β-GeSe2 [P21/c], Al on Ge's site, site 4e at 0.33 0.69 0.23 by DD-RSH-CAM → (1+/1−) transition level above the valence band 0.84 eV, (1+/1−) transition level below the conduction band 2.41 eV